DFT results

Within BLYP, tetragonal MnFeZn$_4$ (P4/mmm) is found to have a net magnetic moment per formula unit of 5.14 μB.
monoclinic Cd$_{15}$Zn$_{16}$GaPTe$_{31}$ (Cm) was studied in HSEsol, where its net magnetic moment per formula unit equals 0.00 μB.